Simulation summary

* indium gallium zinc oxide (space group P2/m), Li_{Zn}–V_{In} pair, compositionally ordered alloy: r2SCAN (remark: Li_Zn–v_In(0) can rearrange into a lower defect; the host may rearrange around Li_Zn–v_In(0); Li_Zn–v_In can rearrange into a lower defect; the host may rearrange around v_In(0)) binding energy (positive if they attract) (Li_Zn(0) + v_In(0) → Li_Zn–v_In(0)) 0.64 eV
* ferroelectric orthorhombic hafnium(IV) oxide, Sc_{Hf}–Ti_{Hf} pair: HSE06 (remark: some electrons of Sc_Hf–Ti_Hf(-6) may be the host's own; Sc_Hf–Ti_Hf(-6) may not be converged) binding energy (positive if they attract) (Sc_Hf(-1) + Ti_Hf(-2) + 3 e⁻ → Sc_Hf–Ti_Hf(-6)) -0.15 eV
* α-SnO (space group P4/nmm), F on O's site next to K on Sn's site: HSE06 binding energy (positive if they attract) (Fermi level at the valence band's top) 0.56 eV, binding energy (positive if they attract) (Fermi level at mid-gap) 0.56 eV, binding energy (positive if they attract) (Fermi level at the conduction band's bottom) 0.56 eV, binding energy (positive if they attract) (between neutral defects) 1.18 eV
* wurtzite GaN (space group P63mc), F on N's site next to P on N's site: HSE06 binding energy (positive if they attract) (Fermi level at the valence band's top) -0.07 eV, binding energy (positive if they attract) (Fermi level at mid-gap) 0.09 eV, binding energy (positive if they attract) (Fermi level at the conduction band's bottom) 0.92 eV, binding energy (positive if they attract) (between neutral defects) 0.92 eV
* monoclinic gallium sesquioxide, Mg_{Ga}–Zn_{Ga} pair: r2SCAN (remark: the host may rearrange around Mg_Ga–Zn_Ga(+1)) binding energy (positive if they attract) (Mg_Ga(0) + Zn_Ga(+1) → Mg_Ga–Zn_Ga(+1)) 0.14 eV
* theta-aluminum(III) oxide, Mg_{Al}–V_{Al} pair: HSE06 (remark: Mg_Al–v_Al(-4) may not be converged; Mg_Al–v_Al can rearrange into a lower defect; v_Al(-3) may not be converged) binding energy (positive if they attract) (Mg_Al(-1) + v_Al(-3) → Mg_Al–v_Al(-4)) -0.90 eV
* 2H-tungsten(IV) sulfide (space group P63/mmc), O_{S}–H_{i} pair: r2SCAN binding energy (positive if they attract) (O_S(0) + H_i(+1) → O_S–H_i(+1)) 0.71 eV, binding energy (positive if they attract) (O_S(0) + H_i(0) → O_S–H_i(0)) 0.57 eV
* zinc-blende GaAs (space group F-43m), Cu on Ga's site next to N on As's site: HSE06 binding energy (positive if they attract) (Cu_Ga(0) + N_As(0) → Cu_Ga–N_As(0)) 0.17 eV, binding energy (positive if they attract) (Cu_Ga(-1) + N_As(0) → Cu_Ga–N_As(-1)) 0.24 eV, binding energy (positive if they attract) (Cu_Ga(-2) + N_As(0) → Cu_Ga–N_As(-2)) 0.27 eV
* h-boron nitride (space group P63/mmc), B_{N}–C_{N} pair: HSE06 (remark: B_N(+1) may not be converged) binding energy (positive if they attract) (B_N(+1) + C_N(0) → B_N–C_N(+1)) 2.01 eV
* red copper oxide (space group Pn-3m), Mg_{Cu}–V_{Cu} pair: HSE06 binding energy (positive if they attract) (Fermi level at mid-gap) 2.27 eV
* alpha-quartz silicon(IV) oxide (space group P3221), N_{O}–H_{i} pair: HSE06 binding energy (positive if they attract) (N_O(0) + H_i(+1) → N_O–H_i(+1)) 1.15 eV, binding energy (positive if they attract) (N_O(-1) + H_i(+1) → N_O–H_i(0)) 3.70 eV
* monoclinic ZrO2 (space group P21/c), Ga on Zr's site next to Nb on Zr's site: r2SCAN binding energy (positive if they attract) (Ga_Zr(-1) + Nb_Zr(+1) → Ga_Zr–Nb_Zr(0)) 0.37 eV, binding energy (positive if they attract) (Ga_Zr(-1) + Nb_Zr(0) → Ga_Zr–Nb_Zr(-1)) 0.10 eV, binding energy (positive if they attract) (Ga_Zr(-1) + Nb_Zr(-1) → Ga_Zr–Nb_Zr(-2)) -0.08 eV
* α-quartz germanium(IV) oxide (space group P3121), Hf_{Ge}–H_{i} pair: HSE06 (remark: the host may rearrange around Hf_Ge–H_i(-1); the host may rearrange around H_i(-1)) binding energy (positive if they attract) (Fermi level at the conduction band's bottom) 0.60 eV
* zinc-blende GaP (space group F-43m), Cd on Ga's site next to a vacancy of P: r2SCAN (remark: v_P can rearrange into a lower defect) binding energy (positive if they attract) (Cd_Ga(-1) + v_P(+3) → Cd_Ga–v_P(+2)) 1.53 eV, binding energy (positive if they attract) (Cd_Ga(-1) + v_P(+1) → Cd_Ga–v_P(0)) 1.33 eV, binding energy (positive if they attract) (Cd_Ga(-1) + v_P(0) → Cd_Ga–v_P(-1)) 1.10 eV, binding energy (positive if they attract) (Cd_Ga(-1) + v_P(-1) → Cd_Ga–v_P(-2)) 0.46 eV
* wurtzite aluminium nitride, S_{N}–N_{i} pair: PBE0 binding energy (positive if they attract) (S_N(+1) + N_i(0) → S_N–N_i(+1)) -0.46 eV, binding energy (positive if they attract) (S_N(+1) + N_i(-1) → S_N–N_i(0)) 0.83 eV
* bixbyite diindium trioxide, Zn_{In}–V_{In} pair: HSE06 (remark: Zn_In–v_In(-4) may not be converged) binding energy (positive if they attract) (Zn_In(-1) + v_In(-3) → Zn_In–v_In(-4)) -0.94 eV
* hafnium zirconate (space group Pc), Si_{Hf}–V_{Zr} pair, compositionally ordered alloy: HSE06 (remark: Si_Hf–v_Zr(0) can rearrange into a lower defect; the host may rearrange around Si_Hf–v_Zr(0); Si_Hf–v_Zr can rearrange into a lower defect; v_Zr(0) can rearrange into a lower defect; the host may rearrange around v_Zr(0); v_Zr can rearrange into a lower defect) binding energy (positive if they attract) (Fermi level at the host's own trapped hole's level) 0.07 eV, binding energy (positive if they attract) (between neutral defects) 0.76 eV
* wurtzite zinc monoxide (space group P63mc), Li_{Zn}–Li_{i} pair: HSE06 (remark: Li_Zn probably holds its hole too weakly here) binding energy (positive if they attract) (Fermi level at mid-gap) 0.86 eV, binding energy (positive if they attract) (Fermi level at the conduction band's bottom) 0.86 eV
* cubic Sc2O3 (space group Ia-3), F on O's site next to a vacancy of Sc: r2SCAN (remark: the host may rearrange around F_O–v_Sc(+2); the host may rearrange around v_Sc(+1)) binding energy (positive if they attract) (F_O(+1) + v_Sc(+1) → F_O–v_Sc(+2)) 0.56 eV
* 4H-carborundum (space group P63mc), Si_{C}–N_{i} pair: HSE06 (remark: Si_C–N_i can rearrange into a lower defect; N_i can rearrange into a lower defect) binding energy (positive if they attract) (Fermi level at mid-gap) 0.94 eV, binding energy (positive if they attract) (Fermi level at the conduction band's bottom) -0.03 eV
* diamond cubic elemental silicon (space group Fd-3m), C_{Si}–Ga_{Si} pair: HSE06 binding energy (positive if they attract) (Fermi level at the valence band's top) 0.36 eV, binding energy (positive if they attract) (Fermi level at mid-gap) 0.36 eV, binding energy (positive if they attract) (Fermi level at the conduction band's bottom) 0.36 eV, binding energy (positive if they attract) (between neutral defects) 0.36 eV
* zinc-blende InP (space group F-43m), Sn on In's site next to a vacancy of In: HSE06 (remark: Sn_In–v_In(+1) can rearrange into a lower defect; Sn_In–v_In can rearrange into a lower defect; v_In(0) can rearrange into a lower defect; the host may rearrange around v_In(0); v_In can rearrange into a lower defect) binding energy (positive if they attract) (Fermi level at the valence band's top) 0.01 eV
* 2H-moly disulfide (space group P63/mmc), O_{S}–H_{i} pair: r2SCAN binding energy (positive if they attract) (O_S(0) + H_i(+1) → O_S–H_i(+1)) 0.94 eV, binding energy (positive if they attract) (O_S(0) + H_i(0) → O_S–H_i(0)) 0.77 eV